[r2SCAN+U] RhFeBa2O6 (Fm-3m): L* = 50, CIELAB red-green coordinate a* = 17, b* = -7, chroma (C*ab) = 18
[r2SCAN] Ag2Au8Sn (C2/m): L* = 89, CIELAB red-green coordinate a* = 1, b* = 16, chroma (C*ab) = 16
[r2SCAN] CaPd4Zn2 (Fmmm): L* = 81, CIELAB red-green coordinate a* = -2, b* = 4, chroma (C*ab) = 5
[r2SCAN] Zr2AlSi (Amm2): L* = 74, CIELAB red-green coordinate a* = -1, b* = 1, chroma (C*ab) = 1